First-principles data

rhombohedral CaNd2FeO6 (calcium neodymium iron oxide) (space group R-3, rhombohedral) by PBEsol -> volume of the unit cell (hexagonal axes) 370.9 Å³, number of atoms in the cell 30, volume per atom 12.36 Å³
monoclinic LaSc2Ge3 (lanthanum scandium germanide) (space group P2_1/c, monoclinic) by r2SCAN -> volume of the unit cell 527.3 Å³, number of formula units Z 4
rhombohedral Ag3AsSe3 (space group R3c, rhombohedral) by r2SCAN -> volume of the unit cell (hexagonal axes) 1004 Å³, number of formula units Z 6
orthorhombic Co3Ni5 intermetallic (space group Cmmm, orthorhombic) by PET-OMat-S (machine-learned potential) -> volume of the unit cell (Z = 2) 172.8 Å³, volume per atom 10.80 Å³
Hf2IrGe (space group Cm) by r2SCAN -> volume of the unit cell 293.8 Å³, number of atoms in the cell 16
Zr2TaCN2 (space group R3m) by r2SCAN -> volume of the unit cell (hexagonal axes) 214.9 Å³, number of atoms in the cell 18
rhombohedral BiIn2GaO6 (bismuth indium gallium oxide) (space group R3, rhombohedral) by PBEsol -> volume of the unit cell (hexagonal axes) 377.3 Å³, number of atoms in the cell 30
full-Heusler GaHfPd2 by PBE+D3 -> volume of the unit cell 257.0 Å³, number of atoms in the cell 16, volume per atom 16.06 Å³
cubic cobaltous chloride (CoCl2) (space group Fm-3m, cubic) by r2SCAN+rVV10 -> volume of the unit cell (Z = 4) 224.8 Å³
orthorhombic Re2Al3Ge (rhenium aluminum germanide) (space group Amm2, orthorhombic) by r2SCAN -> volume of the unit cell 171.5 Å³, number of formula units Z 2
cubic Mg4Au4Al3Ga intermetallic (space group P-43m, cubic) by r2SCAN -> volume of the unit cell 237.4 Å³, number of formula units Z 1
orthorhombic TiRuW2N4 (titanium ruthenium tungsten nitride) (space group Amm2, orthorhombic) by r2SCAN -> volume of the unit cell 161.6 Å³, number of atoms in the cell 16, volume per atom 10.10 Å³